Simulation summary

Formula  Symmetry  System  Theory  Electronic specific heat coefficient Cel/T [mJ/(mol K²)]
Ba2NiPd3P8  P-4m2  -  PBEsol+DMFT  9.24
NiCu2Al4  I4/mmm  -  PBEsol+DMFT  3.955
VI5  P-1  P = 6 GPa  PBEsol+DMFT  22.068
D022 VNi3  -  -  PBEsol+DMFT  7.568
Rh2AgZn3  Cmmm  (010)-oriented surface, d_slab = 6.3 Å  PBEsol+DMFT  4.398
Nb3Au5  P4/mmm  -  PBEsol+DMFT  25.808
Nb4Pt  R-3m  -  PBEsol+DMFT  13.875
Ru2Al3  I4/mmm  -  PBEsol+DMFT  3.015
Pt5PdZn4  P4/mmm  -  PBEsol+DMFT  9.12
CuBrCl  P21/m  -  PBEsol+DMFT  4.158
Co3AsTe4  I-42m  -  PBEsol+DMFT  101.12
HfTiIr2Zn2Ga2  P-4m2  -  PBEsol+DMFT  0.872
TiS  P-6m2  -  PBEsol+DMFT  0.836
Nb3W5  Im-3m  -  PBEsol+DMFT  8.936
Co2Ga3  P-3m1  -1% uniaxial strain along [0001]  PBEsol+DMFT  16.435
VP4  C2/c  (100) plane strained biaxially by -2.4%  PBEsol+DMFT  7.425